Simulation summary

DFT (r2SCAN) gives Mg2OS [Pmmn] (at 300 K) a frequency below which heat is carried (50%) of 129 cm-1 and a frequency below which heat is carried (90%) of 383 cm-1.

hybrid DFT (HSE06) gives Ca3V2O8 [Cmce, orthorhombic] a volume of 14 Å³ per atom.

DFT (r2SCAN) predicts that CaPd4Sn12 [Im-3, cubic] has a field gradient's asymmetry (Sn) of 0.98.

rVV10 predicts that a 2D slab of HfZrS2Te2 [Cm, monoclinic] (1L) has a cleavage energy of 0.4 J/m².